r2SCAN+rVV10 gives C5H8O5 [C2] a switching energy barrier ΔE (upper limit) of 387 meV/atom, an intrinsic coercive field E_c (upper bound) of 53.7 MV/cm and a total-energy difference E(nonpolar reference) − E(polar) of 387 meV/atom.
r2SCAN+U gives CaGe2VO7 [C2, #5] a switching energy barrier ΔE (upper limit) of 365 meV/atom.
r2SCAN+rVV10 gives Ge2TeSe [R3m, #160] a switching energy barrier ΔE (upper limit) of 50.5 meV/atom, an upper bound on the polar well depth of -11.9 meV/atom, an intrinsic coercive field E_c (upper bound) of 13.2 MV/cm and a total-energy difference E(nonpolar reference) − E(polar) of -11.9 meV/atom.
r2SCAN gives beta-B2O3 [Cmc21] a switching energy barrier ΔE (upper limit) of 226 meV/atom, an upper bound on the polar well depth of 132 meV/atom, an intrinsic coercive field E_c (upper bound) of 241 MV/cm and a total-energy difference E(nonpolar reference) − E(polar) of 132 meV/atom.